{"formula": "CdTa₂O₆", "sg": "C2/m", "xc": "r2SCAN+D3(BJ)", "lowest optical phonon at the zone centre (negative if imaginary) [cm⁻¹]": 84.44, "mean electronic relative permittivity": 4.140, "long-wavelength refractive index (mean over directions)": 2.035}
{"formula": "TiW₄", "sg": "C2/m", "xc": "DFT (r2SCAN)", "electrons per atom (filled shells, Ti 3d)": 2.9, "band centre from the Fermi level (filled shells, Ti 3d) [eV]": -1.62, "electrons per atom (filled shells, W 5d)": 5.0, "band centre from the Fermi level (filled shells, W 5d) [eV]": -2.60}
{"formula": "Ba₃Ir₄In₄", "sg": "I-43m", "xc": "DFT (r2SCAN)", "volume [Å³ per atom]": 25.9}
{"formula": "V₂MoB₆", "sg": "P6/mmm", "xc": "DFT (r2SCAN)", "unscreened plasma energy of free electrons [eV]": 5.64, "least unscreened plasma energy over polarisations [eV]": 5.08, "plasmonic quality −ε1/ε2 at 633 nm": 0.91, "sunlight absorbed by an opaque piece [%]": 32, "daylight through a 10 nm film [%]": 28, "width of hyperbolic range [eV]": 0.00}
{"formula": "ZnMn₃O₆", "sg": "P2₁/c", "xc": "r2SCAN+U", "Neel temperature [K]": 97, "mean field temperature [K]": 162, "Curie Weiss temperature [K]": 25, "magnon bandwidth [meV]": 42, "fastest magnon speed [km/s]": 4.3, "slowest magnon speed [km/s]": 2.3}
{"formula": "Mg₃Zn₄O₇", "sg": "R3m", "case": "+3% biaxial strain in (0001), no Poisson relaxation", "xc": "DFT (PBEsol)", "lowest optical phonon at the zone centre (negative if imaginary) [cm⁻¹]": 48.97}
{"formula": "Fe₂O(CO₃)₂", "sg": "P321", "xc": "r2SCAN+U", "shear modulus [GPa]": 5.9, "Young's modulus [GPa]": 15.0, "Poisson ratio": 0.27, "density [g/cm³]": 2.09, "hydrostatic bulk modulus [GPa]": 7.3, "universal anisotropy index": 4.9}
{"formula": "SrPt₂Ga₂", "sg": "P4/nmm", "xc": "DFT (r2SCAN)", "resistivity times mean free path along worst axis [×10⁻¹⁶ Ω m²]": 34.4}
{"formula": "NaSrCeF6", "sg": "P3", "xc": "r2SCAN+U", "mean Bader basin volume (Na) [Å³]": 8.8, "mean Bader basin volume (Sr) [Å³]": 15.3, "mean Bader basin volume (Ce) [Å³]": 16.3, "mean Bader basin volume (F) [Å³]": 14.1}
{"formula": "SrGe₂As₂", "sg": "P4₂mc", "case": "temperature: 300, bands: hse06, carriers: holes, doping: 19", "xc": "derived from AMSET without the carriers' screening of phonons (r2SCAN's bands fitted to HSE06's, with spin-orbit coupling), and from the phonons' Boltzmann equation (r2SCAN)", "peak figure of merit with holes at 300 K for the calculated lattice": 0.09}
{"formula": "RbPb₂CeCl₈", "sg": "P2/m", "xc": "r2SCAN+U", "magnetisation [T]": 0.028}
{"formula": "C₄₀H₂₄F₄N₂O₈Rh₂", "sg": "P-1", "xc": "r2SCAN+rVV10", "field gradient Vzz (N) [×10²¹ V/m²]": -6.67, "field gradient's asymmetry (N)": 0.21, "quadrupole coupling size (N) [MHz]": 3.30, "highest NQR line (N) [MHz]": 2.65, "field gradient Vzz (Rh) [×10²¹ V/m²]": -9.04, "field gradient's asymmetry (Rh)": 0.39}